RuCuSi$_{2}$ in P4/mmm by r²SCAN -> crystallographic density D$_{x}$ 7.228 g/cm3, avg. NN distance r$_{NN}$ 2.529 Å, cell parameter a 2.960 Å, c 17.36 Å, mean Si-site bond distance (CN = 14) 2.714 Å